First-principles data

Task: estimate the HSE06+D3 result for thallium antimony telluride (R-3m, No. 166).
Answer: unit cell volume (hexagonal axes, 12 atoms) 378.5 Å³ and volume per atom 31.54 Å³

Q: What does DFT-r2SCAN give for sodium tetratungstate (C2/m, No. 12)?
A: The volume of the conventional unit cell (38 atoms) is 521.0 Å³.

Task: estimate the DFT-r2SCAN result for Ir3Rh (Fmmm, No. 69).
Answer: unit cell volume 225.0 Å³ and number of formula units Z 4

Task: estimate the r²SCAN+rVV10 result for CdC4HO4N3·2H2O (P21/c).
Answer: unit cell volume (Z = 4) 751.6 Å³

Task: estimate the r²SCAN+U result for RbScPuBr6 (P-31c).
Answer: cell volume V 700.9 Å³ and number of formula units Z 2

Task: estimate the BEEF-vdW result for LiO2Cl (Cmcm).
Answer: volume of the unit cell 251.1 Å³, number of atoms in the cell 16 and volume per atom 15.69 Å³

Task: estimate the SevenNet-l3i5 (machine-learned potential) result for CdGaMn2 (P4/mmm, No. 123).
Answer: cell volume 61.83 Å³ and number of atoms in the cell 4

Task: estimate the DFT-HSE06 result for AgBi2KO4 (C2/m, No. 12).
Answer: conventional cell volume (Z = 2) 329.8 Å³

Q: What does SevenNet-0 (machine-learned potential) give for Ba2HfO6Zr (P4/mmm, No. 123)?
A: The unit-cell volume is 151.2 Å³ and the number of formula units Z is 1.

Task: estimate the DFT-r2SCAN result for L12 Ag3Mg.
Answer: unit cell volume (Z = 1) 69.88 Å³

Task: estimate the DFT-PBEsol result for LaB3O6 (C2/c).
Answer: unit-cell volume (40 atoms) 417.2 Å³ and volume per atom 10.43 Å³

Q: What does PET-OMat-S (machine-learned potential) give for Ni5SnAs2 (Immm)?
A: The unit cell volume is 220.0 Å³ and the number of atoms in the cell is 16.

Q: What does r²SCAN+rVV10 give for K2TlInCl4 (P2/m)?
A: The unit cell volume (8 atoms) is 249.4 Å³.

Task: estimate the PET-MAD-S 1.6 (machine-learned potential) result for MgO3Zn2 (P-3m1, No. 164).
Answer: volume of the conventional unit cell 57.51 Å³ and number of atoms in the cell 6

Q: What does DFT-PBEsol give for calcium gallate (Cmcm, No. 63)?
A: The unit-cell volume is 289.8 Å³, the number of atoms in the cell is 28 and the volume per atom is 10.35 Å³.

Task: estimate the r²SCANh result for Hf7O32OsZn16 (C2/m, No. 12).
Answer: unit cell volume 1407 Å³ and number of formula units Z 2

Task: estimate the PET-OMat-S (machine-learned potential) result for AlCo6Ga5 (Cmmm, No. 65).
Answer: unit-cell volume 285.7 Å³ and number of atoms in the cell 24

Task: estimate the vdW-DF-cx result for KSTeY (R3m, No. 160).
Answer: unit cell volume (hexagonal axes) 355.0 Å³ and number of formula units Z 3

Task: estimate the optB88-vdW result for zinc telluride (P4/nmm, No. 129).
Answer: unit cell volume 116.7 Å³ and number of formula units Z 2

Task: estimate the AM05 result for As3Ca2CsRb4 (I4/mmm, No. 139).
Answer: unit cell volume (Z = 2) 733.6 Å³

Task: estimate the DFT-PBEsol result for AgInMgTe3 (P1, No. 1).
Answer: unit cell volume (Z = 1) 199.1 Å³

Q: What does DFT-r2SCAN give for Ru4RhAl5 (P4/mmm)?
A: The unit cell volume (10 atoms) is 132.5 Å³.

Task: estimate the DFT-PBEsol result for RhNiAl2 (P4/mmm).
Answer: cell volume V 49.89 Å³, number of formula units Z 1 and volume per atom 12.47 Å³

Task: estimate the DFT-r2SCAN result for CaO4Yb2 (Pnma, No. 62).
Answer: unit cell volume (Z = 4) 370.2 Å³

Task: estimate the rVV10 result for Se3Sn4Te5 (P3m1, No. 156).
Answer: unit cell volume 363.7 Å³ and number of formula units Z 1

Task: estimate the DFT-r2SCAN result for Ca2F2MnSb2Zn (P-4m2, No. 115).
Answer: volume of the conventional unit cell (8 atoms) 159.2 Å³

Task: estimate the DFT-PBEsol result for Al5As5Bi2In2 (R3m, No. 160).
Answer: conventional cell volume (hexagonal axes) 1124 Å³ and number of atoms in the cell 42

Task: estimate the PET-MAD-S 1.6 (machine-learned potential) result for Br2Cl4Rb2Te (I4/mmm, No. 139).
Answer: volume of the unit cell 579.4 Å³ and number of atoms in the cell 18

Task: estimate the DFT-PBEsol result for CHfZr3 (Pm-3m, No. 221).
Answer: volume of the conventional unit cell (5 atoms) 95.13 Å³

Task: estimate the PET-OMat-S+D3(BJ) (machine-learned potential) result for BiSbTe3 (R3m, No. 160).
Answer: unit cell volume (hexagonal axes, 15 atoms) 493.5 Å³

Q: What does PET-OMAD-S (machine-learned potential) give for PbZnTe2 (I4/mcm) (remark: doubtful)?
A: The cell volume (16 atoms) is 421.9 Å³.

Q: What does DFT-PBEsol give for AgPb (Pm-3m)?
A: The cell volume is 45.42 Å³, the number of formula units Z is 1 and the volume per atom is 22.71 Å³.